We ran PET-OMAD-S (machine-learned potential) on Si4Ge3C (P-43m) and found that its formation energy is 0.16 eV per atom. When PtP2H2 (Pbca) is calculated with r2SCAN+rVV10, the formation energy is -0.39 eV per atom. When hexagonal MoZr6Sb2 (P-62m) is calculated with GGA-PBEsol, the formation energy is -0.49 eV per atom. We ran GGA-PBE on tetragonal TiNaH5 (P4/n) and found that its formation energy is -0.23 eV per atom.